Ba3In2Al (space group #14)
functional: r2SCAN meta-GGA
Fermi-level DOS projected onto Ba 5d orbitals (per eV per Ba atom): 0.53
Fermi-level DOS projected onto In 5s orbitals (per eV per In atom): 0.021
Fermi-level DOS projected onto In 5p orbitals (per eV per In atom): 0.51
Fermi-level DOS projected onto Al 3p orbitals (per eV per Al atom): 0.63

La3AuZn (space group #63)
functional: r2SCAN meta-GGA
Fermi-level DOS projected onto La 5d orbitals (per eV per La atom): 0.91
Fermi-level DOS projected onto La 4f orbitals (per eV per La atom): 0.10
Fermi-level DOS projected onto Au 5d orbitals (per eV per Au atom): 0.11
Fermi-level DOS projected onto Zn 3d orbitals (per eV per Zn atom): 0.010

NiTeSe (space group #156)
functional: r2SCAN+rVV10
Fermi-level DOS projected onto Ni 3d orbitals (per eV per Ni atom): 0.46
Fermi-level DOS projected onto Te 5s orbitals (per eV per Te atom): 0.020
Fermi-level DOS projected onto Te 5p orbitals (per eV per Te atom): 0.39
Fermi-level DOS projected onto Se 4p orbitals (per eV per Se atom): 0.30

Sc3Ga5 (space group Pnma)
functional: r2SCAN meta-GGA
Fermi-level DOS projected onto Sc 3d orbitals (per eV per Sc atom): 0.70
Fermi-level DOS projected onto Ga 4s orbitals (per eV per Ga atom): 0.030
Fermi-level DOS projected onto Ga 4p orbitals (per eV per Ga atom): 0.27

hcp Ag (space group P63/mmc)
functional: r2SCAN meta-GGA
Fermi-level DOS projected onto Ag 4d orbitals (per eV per Ag atom): 0.037

SrRhAl5 (space group #123)
functional: r2SCAN meta-GGA
Fermi-level DOS projected onto Sr 4d orbitals (per eV per Sr atom): 0.38
Fermi-level DOS projected onto Rh 4d orbitals (per eV per Rh atom): 0.24
Fermi-level DOS projected onto Al 3p orbitals (per eV per Al atom): 0.23

Mg2Pd6Ag (space group #136)
functional: r2SCAN meta-GGA
Fermi-level DOS projected onto Pd 4d orbitals (per eV per Pd atom): 0.43
Fermi-level DOS projected onto Ag 4d orbitals (per eV per Ag atom): 0.040

Th5Os2Au2 (space group #64)
functional: r2SCAN meta-GGA
Fermi-level DOS projected onto Th 6d orbitals (per eV per Th atom): 0.81
Fermi-level DOS projected onto Th 5f orbitals (per eV per Th atom): 0.25
Fermi-level DOS projected onto Os 5d orbitals (per eV per Os atom): 0.26
Fermi-level DOS projected onto Au 5d orbitals (per eV per Au atom): 0.068

YNbSi (space group #139)
functional: r2SCAN meta-GGA
Fermi-level DOS projected onto Y 4d orbitals (per eV per Y atom): 0.55
Fermi-level DOS projected onto Nb 4d orbitals (per eV per Nb atom): 0.84
Fermi-level DOS projected onto Si 3p orbitals (per eV per Si atom): 0.31

NbCr2Ni9 (space group P4/mmm)
functional: r2SCAN meta-GGA
Fermi-level DOS projected onto Nb 4d orbitals (per eV per Nb atom): 0.21
Fermi-level DOS projected onto Cr 3d orbitals (per eV per Cr atom): 1.05
Fermi-level DOS projected onto Ni 3d orbitals (per eV per Ni atom): 0.42

ordered SrPt2Sb0.5As1.5 (space group #115)
functional: r2SCAN meta-GGA
Fermi-level DOS projected onto Sr 4d orbitals (per eV per Sr atom): 0.37
Fermi-level DOS projected onto Pt 5d orbitals (per eV per Pt atom): 0.45
Fermi-level DOS projected onto Sb 5s orbitals (per eV per Sb atom): 0.088
Fermi-level DOS projected onto Sb 5p orbitals (per eV per Sb atom): 0.35
Fermi-level DOS projected onto As 4s orbitals (per eV per As atom): 0.065
Fermi-level DOS projected onto As 4p orbitals (per eV per As atom): 0.53

DyFe6Ga6 (space group Immm)
functional: r2SCAN meta-GGA
Fermi-level DOS projected onto Dy 5d orbitals (per eV per Dy atom): 0.38
Fermi-level DOS projected onto Fe 3d orbitals (per eV per Fe atom): 0.48
Fermi-level DOS projected onto Ga 4s orbitals (per eV per Ga atom): 0.024
Fermi-level DOS projected onto Ga 4p orbitals (per eV per Ga atom): 0.26

Nb6InSi (space group #200)
functional: r2SCAN meta-GGA
Fermi-level DOS projected onto Nb 4d orbitals (per eV per Nb atom): 1.43
Fermi-level DOS projected onto In 5s orbitals (per eV per In atom): 0.035
Fermi-level DOS projected onto In 5p orbitals (per eV per In atom): 0.48
Fermi-level DOS projected onto Si 3p orbitals (per eV per Si atom): 0.37

TlMn3S6 (space group #164)
functional: r2SCAN+rVV10
Fermi-level DOS projected onto Tl 6s orbitals (per eV per Tl atom): 0.050
Fermi-level DOS projected onto Tl 6p orbitals (per eV per Tl atom): 0.40
Fermi-level DOS projected onto Mn 3d orbitals (per eV per Mn atom): 0.32
Fermi-level DOS projected onto S 3p orbitals (per eV per S atom): 0.21

Tl2Pb7 (space group P-31m)
functional: r2SCAN meta-GGA
Fermi-level DOS projected onto Tl 6s orbitals (per eV per Tl atom): 0.087
Fermi-level DOS projected onto Tl 6p orbitals (per eV per Tl atom): 0.29
Fermi-level DOS projected onto Pb 6s orbitals (per eV per Pb atom): 0.050
Fermi-level DOS projected onto Pb 6p orbitals (per eV per Pb atom): 0.41

BaSrAu2Sb2 (space group P-3m1)
functional: r2SCAN+rVV10
Fermi-level DOS projected onto Ba 5d orbitals (per eV per Ba atom): 0.016
Fermi-level DOS projected onto Sr 4d orbitals (per eV per Sr atom): 0.011
Fermi-level DOS projected onto Au 5d orbitals (per eV per Au atom): 0.011
Fermi-level DOS projected onto Sb 5s orbitals (per eV per Sb atom): 0.006
Fermi-level DOS projected onto Sb 5p orbitals (per eV per Sb atom): 0.044